CuTiO3 [P-1] was studied in DFT (r2SCAN), where its single-crystal elastic constant C44 equals 53.2 GPa, its single-crystal elastic constant C55 equals 84.5 GPa, its single-crystal elastic constant C66 equals 79.7 GPa, its single-crystal elastic constant C14 equals 15.7 GPa, its single-crystal elastic constant C15 equals -28.1 GPa and its single-crystal elastic constant C16 equals 43.3 GPa. Within DFT (r2SCAN), CuNiRhS4 [Imma] is found to have a single-crystal elastic constant C11 of 179 GPa, a single-crystal elastic constant C12 of 79.2 GPa, a single-crystal elastic constant C13 of 87.4 GPa, a single-crystal elastic constant C22 of 176 GPa, a single-crystal elastic constant C23 of 90.7 GPa and a single-crystal elastic constant C33 of 170 GPa. Within DFT (r2SCAN), tetragonal La₂Pt₄GeSi₃ [P4̄m2] is found to have a single-crystal elastic constant C11 of 235 GPa, a single-crystal elastic constant C12 of 80.1 GPa, a single-crystal elastic constant C13 of 125 GPa, a single-crystal elastic constant C33 of 222 GPa, a single-crystal elastic constant C44 of 72.2 GPa and a single-crystal elastic constant C66 of 26.8 GPa. monoclinic C₈H₁₃ClN₄O₃ [C2] was studied in r2SCAN+rVV10, where its single-crystal elastic constant C11 equals 86.2 GPa, its single-crystal elastic constant C12 equals 13.3 GPa, its single-crystal elastic constant C13 equals 33.4 GPa, its single-crystal elastic constant C22 equals 24.0 GPa, its single-crystal elastic constant C23 equals 10.6 GPa and its single-crystal elastic constant C33 equals 48.6 GPa.